First-principles data

NiHf3Se6 (space group P6_3cm) | r2SCAN+rVV10 | m*e along the lightest axis: 0.70 m0 | electron effective mass in the heaviest direction: 0.96 m0 | vertical energy gap from the conduction band edge to the next band up: 0.22 eV | minimum energy separation to the next conduction band for states near the CBM: 0.08 eV | abs(Ec↑ − Ec↓): 0.00 eV | mh* along the lightest direction: 0.27 m0